First-principles data

| Crystal | Space group | Case | Functional | κl,avg (300 K) [W/(m K)] | in-plane (⊥ c) lattice thermal conductivity at 300 K [W/(m K)] | c-axis lattice thermal conductivity at 300 K [W/(m K)] | Tr(κL)/3 at 300 K with zero isotopic mass variance [W/(m K)] |
|---|---|---|---|---|---|---|---|
| tetragonal ordered Sc₀.₂₅In₀.₂₅Al₀.₅N | P4̄m2 | +2.4% equibiaxial strain in (100) | PET-MAD-S 1.6 (machine-learned potential) | 62.57 | 78.92 | 29.88 | 62.80 |